DFT results

MnVO(PO$_4$) (P$\bar{1}$) (for T = 300 K) was studied in r2SCAN+U, where its median MFP of heat-carrying phonons equals 40 nm, its κ-weighted median phonon speed equals 3.2 km/s and its median heat-carrier lifetime equals 11 ps.

trirutile CoSb$_2$O$_6$ (for T = 300 K) was studied in r2SCAN+U, where its median MFP of heat-carrying phonons equals 87 nm, its κ-weighted median phonon speed equals 3.7 km/s and its median heat-carrier lifetime equals 21 ps.

CoFeS$_2$ (Aem2) (for T = 600 K) was studied in r2SCAN+rVV10, where its median MFP of heat-carrying phonons equals 21 nm, its κ-weighted median phonon speed equals 2.3 km/s and its median heat-carrier lifetime equals 8.6 ps.

MnSe (P6$_3$mc) (for T = 300 K) was studied in DFT-r2SCAN, where its median MFP of heat-carrying phonons equals 93 nm, its κ-weighted median phonon speed equals 1.8 km/s and its median heat-carrier lifetime equals 51 ps.

Within r2SCAN+rVV10, La$_3$AlCrSe$_7$ (P1) (for T = 300 K) is found to have a median MFP of heat-carrying phonons of 15 nm, a κ-weighted median phonon speed of 1.9 km/s and a median heat-carrier lifetime of 7.1 ps.

NiPtO$_4$ (Cmmm) (for T = 600 K) was studied in r2SCAN+U, where its median MFP of heat-carrying phonons equals 34 nm, its κ-weighted median phonon speed equals 3.3 km/s and its median heat-carrier lifetime equals 9.8 ps.

Ca₂ScAlS₅ (Cmc2₁) (at 600 K) was studied in DFT-r2SCAN, where its median MFP of heat-carrying phonons equals 2.6 nm, its κ-weighted median phonon speed equals 2.2 km/s and its median heat-carrier lifetime equals 1.2 ps.

Ag$_2$O$_3$ (Fdd2) (for T = 300 K) was studied in DFT-r2SCAN, where its median MFP of heat-carrying phonons equals 84 nm, its κ-weighted median phonon speed equals 2.5 km/s and its median heat-carrier lifetime equals 33 ps.

hexagonal Mn5Si3 (P63/mcm) (at 300 K) was studied in DFT-r2SCAN, where its median MFP of heat-carrying phonons equals 23 nm, its κ-weighted median phonon speed equals 3.3 km/s and its median heat-carrier lifetime equals 7.5 ps.

Ho2CuGe4O12 (P-1) (at 600 K) was studied in DFT-r2SCAN, where its median MFP of heat-carrying phonons equals 13 nm, its κ-weighted median phonon speed equals 2.6 km/s and its median heat-carrier lifetime equals 4.4 ps.

Within DFT-r2SCAN, PtBe$_5$ (F$\bar{4}$3m) (for T = 300 K) is found to have a median MFP of heat-carrying phonons of 70 nm, a κ-weighted median phonon speed of 3.5 km/s and a median heat-carrier lifetime of 23 ps.

SrAu2S4 (I41/a) (at 600 K) was studied in DFT-r2SCAN, where its median MFP of heat-carrying phonons equals 54 nm, its κ-weighted median phonon speed equals 2.0 km/s and its median heat-carrier lifetime equals 24 ps.

Within DFT-r2SCAN, PbCdOCl$_2$ (P2$_1$/c) (for T = 300 K) is found to have a median MFP of heat-carrying phonons of 12 nm, a κ-weighted median phonon speed of 1.4 km/s and a median heat-carrier lifetime of 7.9 ps.

Within r2SCAN+U, CoGeF6 (R-3) (at 600 K) is found to have a median MFP of heat-carrying phonons of 9.5 nm, a κ-weighted median phonon speed of 3.1 km/s and a median heat-carrier lifetime of 2.9 ps.

TiFeIrGa (F$\bar{4}$3m) (for T = 600 K) was studied in DFT-r2SCAN, where its median MFP of heat-carrying phonons equals 27 nm, its κ-weighted median phonon speed equals 2.7 km/s and its median heat-carrier lifetime equals 8.4 ps.

Within DFT-r2SCAN, SrAl2As2O7 (R32) (at 600 K) is found to have a median MFP of heat-carrying phonons of 9.1 nm, a κ-weighted median phonon speed of 2.7 km/s and a median heat-carrier lifetime of 2.9 ps.